First-principles data

Crystal, Symmetry, Case, Method, Remark, Result
YAsTe, "Pnma, orthorhombic", n-type carriers, r2SCAN + spin-orbit coupling, "The undoped crystal's own electrons and holes change the coefficient by 10 μV/K or more up to 10²⁰ per cm³ at 300 K, up to 10²⁰ at 600 K and up to 10²⁰ at 900 K, and the second set's often at heavier doping and lower temperature too. Those values hang on the overlap, and on giving electrons and holes the same relaxation time. r2SCAN can close a real gap. HSE06 gives these bands no gap", "Seebeck coefficient (1e+18 cm⁻³ doping, 300 K) -5 uV/K; Seebeck coefficient (1e+19 cm⁻³ doping, 300 K) -5 uV/K; Seebeck coefficient (1e+21 cm⁻³ doping, 300 K) -21 uV/K"
GaSr2BaO4F, "I4/mcm, tetragonal", n-type carriers, r2SCAN + spin-orbit coupling, -, "Seebeck coefficient (1e+18 cm⁻³ doping, 300 K) -378 uV/K; Seebeck coefficient (1e+19 cm⁻³ doping, 300 K) -190 uV/K; Seebeck coefficient (1e+20 cm⁻³ doping, 300 K) -57 uV/K"
LAMOX (La2Mo2O9), "P1, triclinic", free holes, HSE06 + spin-orbit coupling, -, "Seebeck coefficient (1e+18 cm⁻³ doping, 300 K) 684 uV/K; Seebeck coefficient (1e+19 cm⁻³ doping, 300 K) 485 uV/K; Seebeck coefficient (1e+20 cm⁻³ doping, 300 K) 288 uV/K; Seebeck coefficient (1e+21 cm⁻³ doping, 300 K) 90 uV/K"
barium magnesium carbonate (BaMg(CO3)2), "R-3c, rhombohedral", n-type carriers, r2SCAN + spin-orbit coupling, -, "Seebeck coefficient (1e+18 cm⁻³ doping, 300 K) -505 uV/K; Seebeck coefficient (1e+19 cm⁻³ doping, 300 K) -310 uV/K; Seebeck coefficient (1e+20 cm⁻³ doping, 300 K) -141 uV/K; Seebeck coefficient (1e+21 cm⁻³ doping, 300 K) -43 uV/K"
SrYScTe4, P2/m, holes, HSE06 + spin-orbit coupling, -, "Seebeck coefficient (1e+18 cm⁻³ doping, 300 K) 350 uV/K; Seebeck coefficient (1e+19 cm⁻³ doping, 300 K) 168 uV/K; Seebeck coefficient (1e+20 cm⁻³ doping, 300 K) 57 uV/K"
TiPdSr2O6, "I4/m, tetragonal", n-type carriers, HSE06 + spin-orbit coupling, -, "Seebeck coefficient (1e+18 cm⁻³ doping, 300 K) -546 uV/K; Seebeck coefficient (1e+19 cm⁻³ doping, 300 K) -349 uV/K; Seebeck coefficient (1e+20 cm⁻³ doping, 300 K) -166 uV/K; Seebeck coefficient (1e+21 cm⁻³ doping, 300 K) -53 uV/K"
HgCu2GeSe2S2, "Fmm2, orthorhombic", n-type carriers, HSE06 + spin-orbit coupling, -, "Seebeck coefficient (1e+18 cm⁻³ doping, 300 K) -223 uV/K; Seebeck coefficient (1e+19 cm⁻³ doping, 300 K) -78 uV/K; Seebeck coefficient (1e+20 cm⁻³ doping, 300 K) -31 uV/K"
Bi2MgO6, P42/mnm, electrons, HSE06 + spin-orbit coupling, -, "Seebeck coefficient (1e+18 cm⁻³ doping, 300 K) -297 uV/K; Seebeck coefficient (1e+19 cm⁻³ doping, 300 K) -124 uV/K; Seebeck coefficient (1e+20 cm⁻³ doping, 300 K) -33 uV/K"
AlIrRuHf, "F-43m, cubic", n-type carriers, HSE06 + spin-orbit coupling, -, "Seebeck coefficient (1e+18 cm⁻³ doping, 300 K) -615 uV/K; Seebeck coefficient (1e+19 cm⁻³ doping, 300 K) -417 uV/K; Seebeck coefficient (1e+20 cm⁻³ doping, 300 K) -223 uV/K; Seebeck coefficient (1e+21 cm⁻³ doping, 300 K) -56 uV/K"
Nb2SrBa3O9, "P6_3/mmc, hexagonal", free holes, HSE06 + spin-orbit coupling, -, "Seebeck coefficient (1e+18 cm⁻³ doping, 300 K) 642 uV/K; Seebeck coefficient (1e+19 cm⁻³ doping, 300 K) 444 uV/K; Seebeck coefficient (1e+20 cm⁻³ doping, 300 K) 247 uV/K; Seebeck coefficient (1e+21 cm⁻³ doping, 300 K) 72 uV/K"
Y2GeO7C, "P-1, triclinic", free holes, HSE06 + spin-orbit coupling, "The holes are so heavy that they may hop rather than move in bands, which the calculation assumes", "Seebeck coefficient (1e+18 cm⁻³ doping, 300 K) 753 uV/K; Seebeck coefficient (1e+19 cm⁻³ doping, 300 K) 554 uV/K; Seebeck coefficient (1e+20 cm⁻³ doping, 300 K) 356 uV/K; Seebeck coefficient (1e+21 cm⁻³ doping, 300 K) 158 uV/K"
ordered Bi2Te0.5S2.5, "C2/m, monoclinic", n-type carriers, r2SCAN + spin-orbit coupling, "The undoped crystal's own electrons and holes change the coefficient by 10 μV/K or more up to 10¹⁸ per cm³ at 300 K, up to 10¹⁹ at 600 K and up to 10²⁰ at 900 K, and the second set's often at heavier doping and lower temperature too. Those values hang on the gap, and on giving electrons and holes the same relaxation time. r2SCAN usually makes a gap too narrow. HSE06 gives these bands a gap of 0.33 eV", "Seebeck coefficient (1e+18 cm⁻³ doping, 300 K) -352 uV/K; Seebeck coefficient (1e+19 cm⁻³ doping, 300 K) -201 uV/K; Seebeck coefficient (1e+20 cm⁻³ doping, 300 K) -66 uV/K"
RhTbSi3, "I4mm, tetragonal", free holes, HSE06 hybrid DFT, -, "Seebeck coefficient (1e+18 cm⁻³ doping, 300 K) 2 uV/K; Seebeck coefficient (1e+19 cm⁻³ doping, 300 K) 2 uV/K; Seebeck coefficient (1e+20 cm⁻³ doping, 300 K) 2 uV/K; Seebeck coefficient (1e+21 cm⁻³ doping, 300 K) 1 uV/K"
Sc2(CN2)3, C2/m, holes, r2SCAN + spin-orbit coupling, -, "Seebeck coefficient (1e+18 cm⁻³ doping, 300 K) 592 uV/K; Seebeck coefficient (1e+19 cm⁻³ doping, 300 K) 394 uV/K; Seebeck coefficient (1e+20 cm⁻³ doping, 300 K) 203 uV/K; Seebeck coefficient (1e+21 cm⁻³ doping, 300 K) 50 uV/K"
Sb2F7, "P2_1/m, monoclinic", free holes, HSE06 + spin-orbit coupling, -, "Seebeck coefficient (1e+18 cm⁻³ doping, 300 K) 618 uV/K; Seebeck coefficient (1e+19 cm⁻³ doping, 300 K) 420 uV/K; Seebeck coefficient (1e+20 cm⁻³ doping, 300 K) 226 uV/K; Seebeck coefficient (1e+21 cm⁻³ doping, 300 K) 69 uV/K"
guanidinium tribromocadmate (CdCN3H6Br3), "C2/c, monoclinic", n-type carriers, HSE06 + spin-orbit coupling, -, "Seebeck coefficient (1e+18 cm⁻³ doping, 300 K) -394 uV/K; Seebeck coefficient (1e+19 cm⁻³ doping, 300 K) -204 uV/K; Seebeck coefficient (1e+20 cm⁻³ doping, 300 K) -64 uV/K"
Al2Ag2SeS3, "C2, monoclinic", n-type carriers, HSE06 + spin-orbit coupling, -, "Seebeck coefficient (1e+18 cm⁻³ doping, 300 K) -302 uV/K; Seebeck coefficient (1e+19 cm⁻³ doping, 300 K) -127 uV/K; Seebeck coefficient (1e+20 cm⁻³ doping, 300 K) -33 uV/K"
CaTiS3O12, "R3c, rhombohedral", n-type carriers, r2SCAN + spin-orbit coupling, "The electrons are so heavy that they may hop rather than move in bands, which the calculation assumes", "Seebeck coefficient (1e+18 cm⁻³ doping, 300 K) -747 uV/K; Seebeck coefficient (1e+19 cm⁻³ doping, 300 K) -549 uV/K; Seebeck coefficient (1e+20 cm⁻³ doping, 300 K) -350 uV/K; Seebeck coefficient (1e+21 cm⁻³ doping, 300 K) -146 uV/K"
ordered Ba0.75Ca0.25O, "Amm2, orthorhombic", n-type carriers, HSE06 + spin-orbit coupling, -, "Seebeck coefficient (1e+18 cm⁻³ doping, 300 K) -466 uV/K; Seebeck coefficient (1e+19 cm⁻³ doping, 300 K) -273 uV/K; Seebeck coefficient (1e+20 cm⁻³ doping, 300 K) -112 uV/K; Seebeck coefficient (1e+21 cm⁻³ doping, 300 K) -47 uV/K"
ThGeTe, "I4/mmm, tetragonal", n-type carriers, r2SCAN + spin-orbit coupling, "The undoped crystal's own electrons and holes change the coefficient by 10 μV/K or more up to 10²¹ per cm³ at 300 K, up to 10²¹ at 600 K and up to 10²¹ at 900 K, and the second set's often at heavier doping and lower temperature too. Those values hang on the overlap, and on giving electrons and holes the same relaxation time. r2SCAN can close a real gap. HSE06 gives these bands no gap", "Seebeck coefficient (1e+21 cm⁻³ doping, 300 K) -36 uV/K"
K2NiF4-type MgRb2F4, "I4/mmm, tetragonal", free holes, HSE06 + spin-orbit coupling, "The holes are so heavy that they may hop rather than move in bands, which the calculation assumes", "Seebeck coefficient (1e+18 cm⁻³ doping, 300 K) 844 uV/K; Seebeck coefficient (1e+19 cm⁻³ doping, 300 K) 646 uV/K; Seebeck coefficient (1e+20 cm⁻³ doping, 300 K) 448 uV/K; Seebeck coefficient (1e+21 cm⁻³ doping, 300 K) 253 uV/K"
bismuth diselenide (BiSe2), "C2/m, monoclinic", n-type carriers, r2SCAN + spin-orbit coupling, "The undoped crystal's own electrons and holes change the coefficient by 10 μV/K or more up to 10¹⁸ per cm³ at 600 K and up to 10¹⁹ at 900 K, and the second set's often at heavier doping and lower temperature too. Those values hang on the gap, and on giving electrons and holes the same relaxation time. r2SCAN usually makes a gap too narrow. HSE06 gives these bands a gap of 0.70 eV", "Seebeck coefficient (1e+18 cm⁻³ doping, 300 K) -312 uV/K; Seebeck coefficient (1e+19 cm⁻³ doping, 300 K) -148 uV/K; Seebeck coefficient (1e+20 cm⁻³ doping, 300 K) -98 uV/K; Seebeck coefficient (1e+21 cm⁻³ doping, 300 K) -33 uV/K"
Nb3Ru5B2, P4/mbm, holes, r2SCAN + spin-orbit coupling, "The undoped crystal's own electrons and holes change the coefficient by 10 μV/K or more up to 10²¹ per cm³ at 300 K, up to 10²¹ at 600 K and up to 10²¹ at 900 K, and the second set's often at heavier doping and lower temperature too. Those values hang on the overlap, and on giving electrons and holes the same relaxation time. r2SCAN can close a real gap", "Seebeck coefficient (1e+18 cm⁻³ doping, 300 K) 7 uV/K; Seebeck coefficient (1e+19 cm⁻³ doping, 300 K) 7 uV/K; Seebeck coefficient (1e+20 cm⁻³ doping, 300 K) 7 uV/K; Seebeck coefficient (1e+21 cm⁻³ doping, 300 K) 5 uV/K"
ordered Hf0.5Zr0.5O2, "P4/nbm, tetragonal", n-type carriers, r2SCAN + spin-orbit coupling, -, "Seebeck coefficient (1e+18 cm⁻³ doping, 300 K) -478 uV/K; Seebeck coefficient (1e+19 cm⁻³ doping, 300 K) -283 uV/K; Seebeck coefficient (1e+20 cm⁻³ doping, 300 K) -113 uV/K; Seebeck coefficient (1e+21 cm⁻³ doping, 300 K) -28 uV/K"
BiCa3As, "Pmmn, orthorhombic", n-type carriers, HSE06 + spin-orbit coupling, -, "Seebeck coefficient (1e+18 cm⁻³ doping, 300 K) -459 uV/K; Seebeck coefficient (1e+19 cm⁻³ doping, 300 K) -278 uV/K; Seebeck coefficient (1e+20 cm⁻³ doping, 300 K) -160 uV/K; Seebeck coefficient (1e+21 cm⁻³ doping, 300 K) -49 uV/K"
copper aluminum ditelluride (CuAlTe2), "Pm, monoclinic", n-type carriers, r2SCAN + spin-orbit coupling, "The undoped crystal's own electrons and holes change the coefficient by 10 μV/K or more up to 10¹⁸ per cm³ at 900 K, and the second set's often at heavier doping and lower temperature too. Those values hang on the gap, and on giving electrons and holes the same relaxation time. r2SCAN usually makes a gap too narrow. HSE06 gives these bands a gap of 1.30 eV", "Seebeck coefficient (1e+18 cm⁻³ doping, 300 K) -466 uV/K; Seebeck coefficient (1e+19 cm⁻³ doping, 300 K) -273 uV/K; Seebeck coefficient (1e+20 cm⁻³ doping, 300 K) -110 uV/K; Seebeck coefficient (1e+21 cm⁻³ doping, 300 K) -37 uV/K"
Bi2DyO4I, "P4/mmm, tetragonal", free holes, r2SCAN + spin-orbit coupling, -, "Seebeck coefficient (1e+18 cm⁻³ doping, 300 K) 614 uV/K; Seebeck coefficient (1e+19 cm⁻³ doping, 300 K) 416 uV/K; Seebeck coefficient (1e+20 cm⁻³ doping, 300 K) 218 uV/K; Seebeck coefficient (1e+21 cm⁻³ doping, 300 K) 54 uV/K"
Bi3GaO6, Cmc21, electrons, HSE06 + spin-orbit coupling, -, "Seebeck coefficient (1e+18 cm⁻³ doping, 300 K) -521 uV/K; Seebeck coefficient (1e+19 cm⁻³ doping, 300 K) -326 uV/K; Seebeck coefficient (1e+20 cm⁻³ doping, 300 K) -151 uV/K; Seebeck coefficient (1e+21 cm⁻³ doping, 300 K) -44 uV/K"
magnesium metagermanate (MgGeO3), "P2_1/m, monoclinic", free holes, HSE06 + spin-orbit coupling, -, "Seebeck coefficient (1e+18 cm⁻³ doping, 300 K) 763 uV/K; Seebeck coefficient (1e+19 cm⁻³ doping, 300 K) 565 uV/K; Seebeck coefficient (1e+20 cm⁻³ doping, 300 K) 369 uV/K; Seebeck coefficient (1e+21 cm⁻³ doping, 300 K) 186 uV/K"
Ba2UO10P2, "P-1, triclinic", free holes, HSE06 + spin-orbit coupling, "The holes are so heavy that they may hop rather than move in bands, which the calculation assumes", "Seebeck coefficient (1e+18 cm⁻³ doping, 300 K) 682 uV/K; Seebeck coefficient (1e+19 cm⁻³ doping, 300 K) 483 uV/K; Seebeck coefficient (1e+20 cm⁻³ doping, 300 K) 285 uV/K; Seebeck coefficient (1e+21 cm⁻³ doping, 300 K) 85 uV/K"
Rb2N3I, "P4/mbm, tetragonal", n-type carriers, r2SCAN + spin-orbit coupling, -, "Seebeck coefficient (1e+18 cm⁻³ doping, 300 K) -480 uV/K; Seebeck coefficient (1e+19 cm⁻³ doping, 300 K) -285 uV/K; Seebeck coefficient (1e+20 cm⁻³ doping, 300 K) -121 uV/K; Seebeck coefficient (1e+21 cm⁻³ doping, 300 K) -37 uV/K"
YPSe2S2, "P-1, triclinic", n-type carriers, HSE06 + spin-orbit coupling, -, "Seebeck coefficient (1e+18 cm⁻³ doping, 300 K) -549 uV/K; Seebeck coefficient (1e+19 cm⁻³ doping, 300 K) -352 uV/K; Seebeck coefficient (1e+20 cm⁻³ doping, 300 K) -168 uV/K; Seebeck coefficient (1e+21 cm⁻³ doping, 300 K) -44 uV/K"